First-principles data

When PdV2S6 [C2/m, no. 12] is calculated with r2SCAN+rVV10, the enthalpy of formation is -0.8 eV per atom.
When Hg2NpO4 [P-1, no. 2] is calculated with r2SCAN+rVV10, the enthalpy of formation is -1.8 eV per atom.
When uranium trisilicide [Pm-3m, no. 221] is calculated with r2SCAN-L, the enthalpy of formation is -0.3 eV per atom. When it is measured, the formation enthalpy is -31.2 kcal/mol, or -0.338 eV/atom (298 K).
When Ba2O(SeO4) [C2/m] is calculated with r2SCAN meta-GGA, the enthalpy of formation is -2.1 eV per atom.
When Ba4SrTe5 [R-3m, no. 166] is calculated with PET-MAD-S 1.6 (machine-learned potential), the enthalpy of formation is -2.1 eV per atom.
We ran r2SCAN+rVV10 on scheelite calcium tungsten oxide and found that its enthalpy of formation is -2.9 eV per atom. In the lab, CaWO4 (I41/a) shows a formation enthalpy of -2.8419 eV/atom (scheelite, 298.15 K).
We ran r2SCAN meta-GGA on Sc3Ge4 [Cmcm, no. 63] and found that its enthalpy of formation is -0.7 eV per atom.
We ran r2SCAN+rVV10, corrected for spin-orbit coupling on Ir3Ge7-type molybdenum antimonide and found that its enthalpy of formation is 0.0 eV per atom.
When a random solid solution of In0.964La0.036P [F-43m, no. 216] is calculated with r2SCAN+rVV10, the enthalpy of formation is -0.4 eV per atom.
We ran r2SCAN meta-GGA on Al5Si [Cmmm, no. 65] and found that its enthalpy of formation is 0.1 eV per atom.
We ran DFT (PBEsol) on NaGaP [C2/m, no. 12] and found that its enthalpy of formation is -0.4 eV per atom.
When TiNi4Pt3 [I4/mmm, no. 139] is calculated with r2SCAN meta-GGA, the enthalpy of formation is -0.4 eV per atom.
We ran r2SCAN+U on Sn7GeW8O33 [P1] and found that its enthalpy of formation is -1.9 eV per atom.
We ran r2SCAN meta-GGA on YZr5Zn6 [Immm, no. 71] and found that its enthalpy of formation is -0.3 eV per atom.
We ran r2SCAN meta-GGA on Ba2MgZn3 [Cmcm, no. 63] and found that its enthalpy of formation is -0.2 eV per atom.
We ran optPBE-vdW on a two-dimensional crystal of niobium tetrafluoride [I4/mmm, no. 139] (1 ML) and found that its enthalpy of formation is -3.0 eV per atom.
We ran r2SCAN meta-GGA on a random solid solution of Pd4S0.25Se0.75 [P-421c, no. 114] and found that its enthalpy of formation is -0.2 eV per atom.
We ran r2SCAN meta-GGA on Si2O3Br2 [I213] and found that its enthalpy of formation is -2.2 eV per atom.
We ran r2SCAN meta-GGA on Zr7Co2Se2 [Imm2] and found that its enthalpy of formation is -0.7 eV per atom.
We ran RPA@r2SCAN on Ta2W [I4/mmm, no. 139] and found that its enthalpy of formation is -0.1 eV per atom.
When ZrPd15Bi4 [P4/mmm, no. 123] is calculated with r2SCAN meta-GGA, the enthalpy of formation is -0.3 eV per atom.
We ran r2SCAN+rVV10 on C14H16CoN6O4S2 [P-1, no. 2] and found that its enthalpy of formation is -0.3 eV per atom.
We ran DFT (PBEsol) on MgZr6Al [Amm2, no. 38] and found that its enthalpy of formation is -0.2 eV per atom.
We ran r2SCAN meta-GGA on FeRu4Zn2Ge [P4/mmm] and found that its enthalpy of formation is -0.1 eV per atom.